First-principles data

| crystal | method | remark | vibrational entropy at 300 K [k_B per atom] | zero-point energy [meV/atom] |
|---|---|---|---|---|
| amorphous B60N40 at 2.316 g/cm³ | r2SCAN+rVV10 | a learned potential made the glass | 0.865 | 139 |